Computed values

Crystal & Symmetry & Method & Longest distance from Cd to its first shell of neighbours [Å] \\
\hline
MgHg3CdSe5 & Imm2 & r²SCAN & 2.658 \\